Simulation summary

Calculations on KAlSn [P4/nmm] (pair: Al Sn) with PET-MAD, in a cluster expansion on structures that the potential relaxed and DFT didn't yield a disordering temperature T_dis (MLIP-CE) of 3610 K, a fraction of antisite defects at 1000 K (ML potential cluster expansion) of 0.1 % and an ordering energy from an MLIP-based cluster expansion of 137 meV/atom.